First-principles data

formula	symmetry	case	method	result
IrCoV	P6_3/mmc	-	r2SCAN + spin-orbit coupling	V orbital moment for magnetization along the c axis 0.014 μ_B; Co orbital moment for magnetization along the c axis 0.013 μ_B; orbital moment per V atom (M ∥ a) 0.002 μ_B; orbital moment per Co atom (M ∥ a) 0.041 μ_B
BeZrSi	P6_3/mmc	conduction-band electrons	HSE06 + spin-orbit coupling	thermoelectric power at room temperature and a carrier density of 1e+18 cm⁻³ -14 μV K⁻¹; thermoelectric power at room temperature and a carrier density of 1e+19 cm⁻³ -15 μV K⁻¹; thermoelectric power at room temperature and a carrier density of 1e+20 cm⁻³ -19 μV K⁻¹; thermoelectric power at room temperature and a carrier density of 1e+21 cm⁻³ -28 μV K⁻¹